First-principles data

[rVV10] C₃₈H₄₀Cl₆N₆O₂S₂ (P1̄): volume of the unit cell = 995.0 Å³, number of atoms in the cell = 94
[DFT-PBEsol] low cristobalite (SiO₂) (remark: doubtful): volume of the unit cell (Z = 4) = 175.4 Å³, volume per atom = 14.61 Å³